Calculated properties

Task: estimate the r2SCAN+rVV10 result for Cu2Cd3Se4 [P-42m].
Answer: ρ_calc 5.50 g/cm^3 and cohesive energy 2.99 eV atom⁻¹

Q: What does PET-OMat-S+D3(BJ) (machine-learned potential) give for an isolated sheet of ordered MoS1.5Se0.5 [C2/m, no. 12] (1 layer)?
A: The energy of cleavage is 0.50 J m⁻².